First-principles data

When magnesite (MgCO3) in R-3c, no. 167 is calculated with PBEsol, the mean linear thermal expansion coefficient at 300 K is 10.88 10⁻⁶/K, the mean Grüneisen parameter at 300 K is 1.322, the heat capacity at constant pressure at 300 K is 76.50 J/(mol K) and the entropy at 298.15 K is 65.45 J/(mol K). Experiment gives it a linear thermal expansion coefficient of 11 10⁻⁶/K (calcite, single value for anisotropic crystal), a Grüneisen parameter of 1.35 (single crystal, 298 K, thermodynamic, with Hill average bulk modulus), a heat capacity of 75.52 J/(mol K) (298 K) and a standard entropy of 65.7 J/(mol K) (magnesite, 298.15 K).